Computed values

crystal  space group  functional  result
LaNiPt  P-6m2  r2SCAN meta-GGA  sizes of spin moments (with spin-orbit coupling, Ni) 0.54 μB; sizes of spin moments (with spin-orbit coupling, Pt) 0.15 μB
BaZnIrO5  C2/c  r2SCAN meta-GGA  sizes of spin moments (with spin-orbit coupling, Ir) 0.93 μB